cadmium gallium oxide (space group R3m) was studied in PBEsol, where its conventional cell volume (hexagonal axes, 42 atoms) equals 501.2 Å³ and its volume per atom equals 11.93 Å³.
Cu2Y5Te2 (space group Cmce) was studied in r2SCAN+rVV10, where its cell volume V (36 atoms) equals 928.8 Å³.
CrWHf4 (space group P4/mmm) was studied in r2SCAN, where its volume of the unit cell equals 117.8 Å³ and its number of atoms in the cell equals 6.
CaP4 (space group P21/c) was studied in r2SCAN, where its volume of the conventional unit cell equals 231.8 Å³ and its number of atoms in the cell equals 10.
AlFe3O6 (space group Ima2) was studied in r2SCAN, where its unit cell volume (Z = 8) equals 835.2 Å³.
Within r2SCAN, CdAg2GeSe2Te2 (space group Fmm2) is found to have a volume of the unit cell of 936.9 Å³ and a number of formula units Z of 4.
Within MACE-MPA-0 (machine-learned potential), HgRh3PdLa (space group R3m) is found to have a cell volume V (hexagonal axes, 18 atoms) of 337.1 Å³.
Pd6Cu7 (space group P63/mmc) was studied in r2SCAN, where its cell volume V equals 340.1 Å³ and its number of formula units Z equals 2.
BaMg3SiN4 (space group I41/a) was studied in r2SCAN, where its cell volume equals 1878 Å³ and its number of atoms in the cell equals 144.
Within r2SCAN, AuNiY3 (space group C2/m) is found to have a cell volume V (20 atoms) of 485.8 Å³.
ZrRu2PbO6 (space group P4/mmm) was studied in MACE-MPA-0 (machine-learned potential), where its unit cell volume equals 122.6 Å³ and its number of atoms in the cell equals 10.
Within r2SCAN, ordered FeSi0.25Ge0.75 (space group Im-3m) is found to have a unit-cell volume (16 atoms) of 180.8 Å³.